Simulation summary

r²SCAN run on Sr6GaN5 [P63/mcm] finished: dE_g/dT due to thermal expansion at 300 K = 0.06 meV/K, ΔE_g from zero-point lattice expansion = 10 meV, lattice-expansion term of the band-gap renormalisation at 300 K = 22 meV
r²SCAN run on ordered Ge₀.₂₅Si₀.₇₅O₂ [P3₂21, #154] finished: dE_g/dT due to thermal expansion at 300 K = -0.07 meV/K, ΔE_g from zero-point lattice expansion = -24 meV, lattice-expansion term of the band-gap renormalisation at 300 K = -34 meV